Computed values

* C18H20N4NiO6 (No. 2), (0 0 1) facet, H termination above H, C, H, N, 2 C, CH, 2 C and N, from the bulk band edges: HSE06 E_vac − E_CBM -0.22 eV
* Ti5TaC3 (C2/m), (010) surface: the study of adsorption in HSE06+D4 (starting from r2SCAN's structures) energy change on hydrogen adsorption using the HSE06 hybrid functional with Grimme's D4 dispersion -1.35 eV, energy change on nitrogen adsorption using the HSE06 hybrid functional with Grimme's D4 dispersion -2.78 eV, hydrogen adsorption energy minus nitrogen adsorption energy using HSE06 with the D4 dispersion correction 1.43 eV
* C26H29HgNO3 (No. 1): r2SCAN+rVV10 DOS effective mass m_d* of the conduction band 2.1 mₑ, effective density of states for electrons at T = 300 K 7.4e+19 cm^-3, energy of the next conduction band above the lowest one 0.14 eV, m_h* 16 mₑ, density of states effective mass of holes 10 mₑ, effective valence band density of states (300 K) 8e+20 cm^-3
* interface between Os (0001) and Si2N2O (010): r2SCAN+rVV10 (remark: this method failed its lab check) W_sep 2.56 J/m2, work of adhesion W_ad (at most 2γ_metal) 2.56 J/m2, contact angle 107 deg
* Ca3Y3Ni4 (Amm2): r2SCAN orbital-resolved DOS at E_F for Ca 3d (eV⁻¹ per Ca atom) 0.47, orbital-resolved DOS at E_F for Y 4d (eV⁻¹ per Y atom) 0.79, orbital-resolved DOS at E_F for Ni 3d (eV⁻¹ per Ni atom) 0.37
* La2IrZn (No. 11): r2SCAN (remark: elastically unstable) stiffness matrix element C44 -7.9 GPa, stiffness matrix element C55 11.7 GPa, stiffness matrix element C66 16.0 GPa, stiffness matrix element C15 -1.5 GPa, stiffness matrix element C25 0.6 GPa, stiffness matrix element C35 -0.5 GPa
* Mo3VSe7Te (No. 8), I_Se defect (site 3 of 5), 1 of 28 replaced: LDA DOS within ~0.4 eV of E_F 0.407 states/eV per atom
* Ba(OH)2·3H2O (No. 62), holes: r2SCAN + SOC (remark: The holes are so heavy that they may hop rather than move in bands, which the calculation assumes) thermopower S with 1e+18 carriers/cm³ at 900 K 860 μV K⁻¹, thermopower S with 1e+19 carriers/cm³ at 900 K 662 μV K⁻¹, thermopower S with 1e+20 carriers/cm³ at 900 K 463 μV K⁻¹, thermopower S with 1e+21 carriers/cm³ at 900 K 265 μV K⁻¹
* Mg3HgO4 (Cmmm), at 300 K: r2SCAN phonon thermal conductivity in the a direction inside one 100 nm grain 2.6 W/(m·K), intragrain lattice thermal conductivity along b for a grain size of 100 nm 2.5 W/(m·K), intragrain lattice thermal conductivity along c for a grain size of 100 nm 4.2 W/(m·K)
* barium calcium tungsten oxide (No. 87), K_Ba defect: r2SCAN with HSE06 band edges zero-phonon energy for electron capture at a centre of charge 0 3.36 eV, relaxation energy for electron capture in charge state 0 1.46 eV, ⟨ħω⟩ (e⁻ capture, initial q = 0) 52 meV, lower bound on the Huang–Rhys factor S for electron capture in charge state 0 28.3, classical energy barrier to non-radiative electron capture by the defect in charge state 0 0.62 eV, PL peak position for radiative electron capture by the 0 charge state 1.90 eV
* Si4BC4P (R3m): HSE06 with spin-orbit coupling where it matters, averaged at 300 K, over all directions avg. m_h* at the HSE06 level 0.73 mₑ
* Ba4TeI4 (No. 12): r2SCAN+rVV10 bare Drude plasma energy 2.41 eV, minimum unscreened plasma energy over polarizations 1.56 eV, lowest volume plasmon energy E_p 1.67 eV, width of the transparency window above the plasmon 2.08 eV, opaque-surface solar absorptance α_sol 67 %, visible light transmittance of a 10 nm film 94 %
* TaNb3AsBi3 (No. 25): MACE-MPA-0 (machine-learned potential) wavenumber of the lowest-lying optical phonon at the Brillouin zone centre (negative if imaginary) 30.25 1/cm
* RuPS (No. 14): r2SCAN highest polar longitudinal optical phonon frequency 458 1/cm
* Tl3AsO4 (P63): HSE06 calculated direct band gap 3.58 eV
* silicon aluminum oxide glass (Si0.58Al0.42O1.79): r2SCAN+rVV10 (remark: a learned potential made the glass) specific heat capacity in the harmonic approximation at 500 K 0.987 kJ/(kg K), specific heat capacity in the harmonic approximation at 600 K 1.05 kJ/(kg K)
* Cu4Si (No. 87): r2SCAN T_c using a Morel–Anderson pseudopotential μ* of 0.10 0.00 K, T_c using a Morel–Anderson pseudopotential μ* of 0.16 0.00 K
* CdZnSeS (No. 156): r2SCAN stiffness matrix element C11 90.7 GPa, stiffness matrix element C12 48.5 GPa, stiffness matrix element C13 41.6 GPa, stiffness matrix element C33 114 GPa, stiffness matrix element C44 17.7 GPa, stiffness matrix element C14 -1.2 GPa
* InMo3Se3 (No. 176): r2SCAN indium 5s occupation number per atom 1.9, indium 5s band centre (filled states only, Fermi level at zero) -4.22 eV, indium 5p occupation number per atom 0.9, molybdenum 4d occupation number per atom 5.2, molybdenum 4d band centre (filled states only, Fermi level at zero) -3.16 eV, selenium 4p occupation number per atom 4.5
* Ta5Nb4Fe (No. 123), (1 1 0) facet, Ta5Nb4Fe termination above Ta5Nb4Fe: r2SCAN electron work function 4.61 eV
* TlCu4S3 (No. 123): r2SCAN optical transmission window width above the lowest-energy plasmon 0.38 eV, hyperbolic window width ΔE 0.27 eV, chroma √(a*² + b*²) 7, lightness index L* 61, CIELAB red–green component -5, b* value 6
* Cs2Y2SeS3 (No. 156): r2SCAN+rVV10 shifted to the HSE06 gap direct optical absorption onset E_onset at 1 μm⁻¹ 3.52 eV, calculated blueshift of the absorption onset from the bandgap 0.78 eV, direct optical absorption onset E_onset at 10 μm⁻¹ 3.78 eV, direct absorption coefficient at 589 nm 0.00 per μm, maximum theoretical PV efficiency for a 0.5-micrometer-thick absorber (direct absorption only) 0.9 %
* Rb2PtNp3O12 (R-3m): r2SCAN energy above the convex hull 34 meV per atom, crystal binding energy relative to isolated atoms 5.51 eV atom⁻¹, density 6.75 g cm⁻³, E_form (SOC) -2.547 eV atom⁻¹
* NdPS (Pnma): r2SCAN with HSE06 band edges Fermi-level limit for hole doping measured upward from the top of the valence band -0.57 eV, n-type doping limit below the CBM -1.15 eV